{"formula": "monoclinic BeF4NaTl", "sg": "P2_1/m", "xc": "r2SCAN+rVV10", "electron affinity E_EA of the free-standing monolayer [eV]": 1.16, "geometric thickness of one layer (without vdW radii) [angstrom]": 5.42, "interlayer spacing in the crystal [angstrom]": 7.19, "minimum interatomic separation between neighbouring layers [angstrom]": 3.13}
{"formula": "triclinic IrMn2S6", "sg": "P-1", "xc": "r2SCAN+rVV10", "electron affinity E_EA of the free-standing monolayer [eV]": 5.58, "geometric thickness of one layer (without vdW radii) [angstrom]": 2.83, "interlayer spacing in the crystal [angstrom]": 5.75, "minimum interatomic separation between neighbouring layers [angstrom]": 3.59}